Simulation summary

With r2SCAN+rVV10, we obtain for C7H8Cl3N4ORe in P-1, #2 a C45 of 3.4 GPa, a C46 of 1.2 GPa and a C56 of 1.0 GPa.
Calculations on ordered ZrS0.5SeTe0.5 in Cm, #8 with r2SCAN+D3(BJ) yield a wavenumber of the lowest-lying optical phonon at the Brillouin zone centre (negative if imaginary) of 64.11 cm-1.
Calculations on Ca2Pd2Sb in C2/c with r2SCAN meta-GGA yield an E_form of -0.91 eV/atom.
With r2SCAN+rVV10 with HSE06 band edges, we obtain for a S-site vacancy in As2SeS2 in P21/c, #14 (4e site at (0.37, 0.63, 0.38), most favorable growth conditions for the defect) (remark: further charges may be stable) a formation energy in the +2 charge state with the Fermi level at the valence band maximum of 0.02 eV, a formation energy in the +1 charge state with the Fermi level at the valence band maximum of 0.49 eV and a formation energy in the 0 charge state with the Fermi level at the valence band maximum of 0.90 eV.
Calculations on Ni2Mn in Pnma, #62 with r2SCAN meta-GGA yield a site-resolved magnetic moment (Mn) of 3.57 μ_B.
Calculations on pseudobrookite-type TiSc2O5 with r2SCAN meta-GGA yield a crystal density of 3.62 g/cm3 and a cohesive energy per atom of 7.02 eV/atom.
Calculations on ordered Cd0.5Zn0.5Se0.875Te0.125 in Pmm2, #25 with SOGGA (remark: doubtful: it includes the strain energy of another functional's geometry) yield an E_form of -0.52 eV/atom.
Calculations on L12 GaFe3 in Pm-3m, #221 (ε = -2.25% along [111], all other strain components zero) with MN15-L yield a total magnetic moment per atom of 1.92 μB/atom.
With DFT (PBEsol), we obtain for CuVO2 in P63/mmc, #194 (at the lattice parameters of ScCuO2) (remark: doubtful) a largest atomic spin magnetic moment of 1.587 μ_B.
With PBEsol+DMFT, we obtain for ordered VTa0.5Nb0.5O4 in Immm, #71 a long-time d-shell moment in the paramagnet (maximum over sites) of 1.941 μ_B and a largest instantaneous d-shell moment m_inst of 2.154 μ_B.
Calculations on holes in MgCaSr2Se4 in P2/m, #10 with HSE06 + SOC yield a thermoelectric power at 900 K and a carrier density of 1e+18 cm⁻³ of 640 μV K⁻¹, a thermoelectric power at 900 K and a carrier density of 1e+19 cm⁻³ of 443 μV K⁻¹, a thermoelectric power at 900 K and a carrier density of 1e+20 cm⁻³ of 252 μV K⁻¹ and a thermoelectric power at 900 K and a carrier density of 1e+21 cm⁻³ of 100 μV K⁻¹.
Calculations on IrNiZrSc in F-43m, #216 with r2SCAN meta-GGA yield an electronic density of states at the Fermi level N(EF) of 0.70 per eV per atom.
With r2SCAN+rVV10, we obtain for Sr2BaS3 in Immm, #71 (for T = 600 K) a phonon thermal conductivity in the a direction inside one 100 nm grain of 2.2 W/(m K), a single-grain lattice thermal conductivity κl (b axis, 100 nm grain) of 2.0 W/(m K) and a lattice thermal conductivity along the c axis within a single 100 nm grain of 1.8 W/(m K).
With MEAM (force field), we obtain for Pt3Ni7 in C2/m a wavenumber of the lowest-lying optical phonon at the Brillouin zone centre (negative if imaginary) of 98.72 cm-1.
With r2SCAN+rVV10 shifted to the HSE06 gap, we obtain for C16H10Se4 in P21/c, #14 a refractive index at 589 nm at 26° to the c axis of 2.00, a refractive index for 589 nm light polarised parallel to the b-axis of 2.32 and an index of refraction at 24° to the a-axis for a wavelength of 589 nm of 2.77.
Calculations on CoMoTiHf in P4mm, #99 with r2SCAN meta-GGA yield an elastic shear modulus of 60.4 GPa, a tensile modulus of 161 GPa, a ν of 0.33, a crystal density of 10 g/cm3, a bulk modulus of 159 GPa and an A^U of 0.21.